YAuP<sub>2</sub> (space group I-4m2, no. 119) | WC | cell volume V (8 atoms) 157.6 Å³ | volume per atom 19.71 Å³
GdGa<sub>2</sub> (space group P6/mmm, no. 191) | MACE-MPA-0 (machine-learned potential) | cell volume V (Z = 1) 64.84 Å³
Ba<sub>6</sub>As<sub>2</sub>NS (space group P2<sub>1</sub>/c, no. 14) | r2SCAN+rVV10 | cell volume V 683.6 Å³ | number of formula units Z 2
half-Heusler NbFeSb | GGA-PBE | cell volume V (12 atoms) 211.3 Å³ | volume per atom 17.61 Å³
Sb<sub>2</sub>O<sub>3</sub> (space group C2/m, no. 12) | r²SCAN | cell volume V 369.8 Å³ | number of formula units Z 4
GeS (space group Pmma, no. 51) | r2SCAN+D3(BJ) | cell volume V 104.7 Å³ | number of atoms in the cell 4 | volume per atom 26.19 Å³
Mn5Co6Al (space group Cmmm) | r²SCAN | cell volume V (Z = 2) 273.8 Å³ | volume per atom 11.41 Å³
ScHfC<sub>2</sub> (space group P6<sub>3</sub>/mmc, no. 194) | r²SCAN | cell volume V 101.2 Å³ | number of atoms in the cell 8 | volume per atom 12.65 Å³
B2 FeRh | PET-OMat-S (machine-learned potential) | cell volume V 27.08 Å³ | number of formula units Z 1
Ru<sub>7</sub>Rh (space group P-6m2, no. 187) | WC | cell volume V 107.7 Å³ | number of formula units Z 1
W<sub>2</sub>Mo<sub>2</sub>SeTe<sub>7</sub> (space group Pm, no. 6) | rVV10 | cell volume V 315.1 Å³ | number of atoms in the cell 12 | volume per atom 26.26 Å³
WP (space group P-6m2, no. 187) | GGA-PBEsol | cell volume V (2 atoms) 28.50 Å³ | volume per atom 14.25 Å³